[r2SCAN+rVV10] Ag₂In₄Ni₂BiSb₃ in C2, monoclinic: cell volume = 514.5 Å³, number of formula units Z = 2